Computed values

Task: estimate the evGW0 from r2SCAN result for K2PtAs2Se6 (space group P-3).
Answer: least direct gap by evGW0 2.06 eV

Task: estimate the evGW0 from r2SCAN result for TiAs2O5 (space group P2_1/c).
Answer: least direct gap by evGW0 6.61 eV